First-principles data

Q: What does DFT (r2SCAN) give for the (001) surface of SmCu2Ge2 (I4/mmm) (ending in half a plane of Sm over Ge)?
A: The Δz of surface Sm (positive away from the slab center) is -0.45 angstrom.

Q: What does r2SCAN+rVV10 with HSE06 band edges give for the cubic Ca₃BiN (110)/orthorhombic LaYO₃ (100) heterojunction?
A: The valence band offset of Ca₃BiN with respect to LaYO₃ is 4.58 eV and the conduction band offset of Ca₃BiN with respect to LaYO₃ is -1.07 eV.